Formula	Symmetry	System	Theory	Remark	Elastic Debye temperature [K]	experiment
BeCd2S2Se	I-4m2	-	r2SCAN	-	255.2	-
In2GaAl2N5	Imm2	-	PET-MAD-S 1.6+D3(BJ) (machine-learned potential)	-	577.6	-
MgCd3S2Se2	R3m	-	PBEsol	-	211.6	-
Ti2NbRhAl4	Pmmm	-	PBEsol	-	459.6	-
L10 VRh	-	-	PBEsol	-	473.2	-
FrLaS2	P63/mmc	-	PBEsol	-	201.9	-
MgHgS2	P-4m2	-	PBEsol	-	211.0	-
SrSn2	Pnma	-	r2SCAN	-	174.4	-
Ba3Sr3ZrO8	C2/m	-	SOGGA11	-	340.2	-
PuSe	Pm-3m	-	BLYP	-	172.4	-
BaSr3Hg4In4	Pm	-	PBEsol	-	182.7	-
marcasite FeS2	Pnnm	2 GPa	PBEsol	-	735.9	FeS2 (pyrite, Pa-3) at ambient pressure: Debye temperature 615 K (from elastic constants, S2 counted as one unit)
RbPH	P1	constrained to the CsPH lattice	PBEsol	-	145.7	-
Ba3SiSe	Imma	-	PBEsol	-	138.5	-
Y6As2P3Te	C2/m	constrained to the La6As2P3Te lattice	PBEsol	-	301.9	-
BeMgSi2P4	I-4	-	PBEsol	-	549.5	-
Ir2CuZn	P4mm	-	HSE06	-	351.8	-
CoIn2	I4/mcm	-	r2SCAN	doubtful	313.7	-
Hf2ReRh	P4/mmm	constrained to the Hf2MnRh lattice	r2SCAN	-	339.8	-
Sr2PtZn	P4/mmm	-	PET-OMAD-S (machine-learned potential)	-	202.9	-
V3Pb	Cmcm	-	PBEsol	-	326.5	-
La4PTe2Se	P2/m	-	r2SCAN	-	251.2	-
Co2Sn3Pb	Fmm2	-	PBEsol	-	290.3	-
Sn4Si3C	P3m1	-	PBEsol	-	310.7	-